Ta(110) on Ca-ended CaZrO₃(010) by r²SCAN+rVV10 with HSE06 band edges → electron barrier height 0.94 eV
Pd(111) on Ta₂O₅(111) by r²SCAN+rVV10 with HSE06 band edges → electron barrier height 1.72 eV
AuSn/GaN(0001) by r²SCAN with HSE06 band edges (remark: this method failed its lab check) → electron barrier height 0.97 eV, hole barrier height 2.18 eV
HfN on Ge(111) by r²SCAN with HSE06 band edges (remark: this method failed its lab check) → electron barrier height 0.33 eV, hole barrier height 0.32 eV
Ti2N on Si(111) by r²SCAN with HSE06 band edges (remark: this method failed its lab check) → electron barrier height 0.41 eV, hole barrier height 0.71 eV
1L-WS₂ covered by a-Hf₀.₉Zr₀.₁O₂ by r²SCAN with hybrid band edges (remark: a learned potential made the glass; this method failed its lab check) → conduction band lineup (Hf₀.₉Zr₀.₁O₂ measured from WS₂) 2.044 eV, valence band lineup (WS₂ measured from Hf₀.₉Zr₀.₁O₂) 1.991 eV
hexagonal HfB₂(101̄1)/hexagonal BeO(112̄0) by r²SCAN+rVV10 with HSE06 band edges (remark: this method failed a lab check: a barrier's change between two metals on one substrate) → electron barrier height 4.66 eV, hole barrier height 4.93 eV
monoclinic CuAl(112̄)/tetragonal ZnCN₂(110) by r²SCAN+rVV10 with HSE06 band edges (remark: this method failed a lab check: a barrier's change between two metals on one substrate) → electron barrier height 1.95 eV, hole barrier height 2.97 eV
HfB2 on Si(111) by r²SCAN with HSE06 band edges (remark: this method failed its lab check) → electron barrier height 0.47 eV, hole barrier height 0.65 eV
Ru(0001) on Nb₂O₅(111) by r²SCAN+rVV10 with HSE06 band edges → electron barrier height 0.56 eV
tetragonal Nb₃B₂(100)/X₁-La₂SiO₅(010) by r²SCAN+rVV10 with HSE06 band edges (remark: this method failed a lab check: a barrier's change between two metals on one substrate) → electron barrier height 1.73 eV, hole barrier height 4.51 eV
Ta₂B/AlN(0001̄) by r²SCAN with HSE06 band edges (remark: this method failed its lab check) → electron barrier height 1.83 eV, hole barrier height 3.78 eV
GaN covered by a-Sc₀.₉La₀.₁O₀.₉₁N₀.₃₉ by r²SCAN with hybrid band edges (remark: a learned potential made the glass; this method failed a lab check: barrier for electrons) → conduction band lineup (Sc₀.₉La₀.₁O₀.₉₁N₀.₃₉ measured from GaN) 1.074 eV
GaN covered by a-GeO₂ by r²SCAN with hybrid band edges (remark: a learned potential made the glass; this method failed a lab check: barrier for electrons) → conduction band lineup (GeO₂ measured from GaN) 1.08 eV
Fm-3m Ag(111) on R-3m RbTmO2(0001) by r²SCAN+rVV10 with HSE06 band edges (remark: this method failed a lab check: a barrier's change between two metals on one substrate; 4f levels left out) → electron barrier height 4.37 eV, hole barrier height 0.746 eV
amorphous Tm2O3 on 3C-SiC by r²SCAN with hybrid band edges (remark: a learned potential made the glass; this method failed its lab check; 4f levels left out) → conduction band lineup (Tm₂O₃ measured from 3C-SiC) 2.853 eV
Rh(111) on AlF₃(112̄0) by r²SCAN+rVV10 with HSE06 band edges → electron barrier height 2.07 eV
P63/mcm Ti5Si3(10-10) on P-1 HfZrO4(001) [baddeleyite (001)] by r²SCAN+rVV10 with HSE06 band edges (remark: this method failed a lab check: a barrier's change between two metals on one substrate) → electron barrier height 0.80 eV, hole barrier height 4.57 eV
hexagonal Ti(101̄1)/cubic RbI(100) by r²SCAN+rVV10 with HSE06 band edges (remark: this method failed a lab check: a barrier's change between two metals on one substrate) → electron barrier height 0.944 eV, hole barrier height 3.66 eV
EuSi₂/Ge(111) by r²SCAN with HSE06 band edges → electron barrier height 0.68 eV, hole barrier height -0.03 eV
cubic Pd₃Sn(111)/hexagonal MoS₂(0001) by r²SCAN+rVV10 with HSE06 band edges (remark: this method failed a lab check: a barrier's change between two metals on one substrate) → electron barrier height 0.57 eV, hole barrier height 0.88 eV
tetragonal TiAl₃(112)/aragonite-type LaBO₃(100) by r²SCAN+rVV10 with HSE06 band edges (remark: this method failed a lab check: a barrier's change between two metals on one substrate) → electron barrier height 2.20 eV, hole barrier height 4.53 eV
Ag(100)/1L-InSe junction by r²SCAN+rVV10 with HSE06 band edges (remark: this method failed a lab check: a barrier's change between two contacts, against spectra) → electron barrier height 0.0986 eV, hole barrier height 2.31 eV
Bi(0001) on BaO-ended BaZrO₃(001) by r²SCAN+rVV10 with HSE06 band edges → electron barrier height 2.60 eV